Within HSE06, neodymium orthoferrite [Pnma] is found to have a unit cell volume (Z = 4) of 237.0 Å³ and a volume per atom of 11.85 Å³.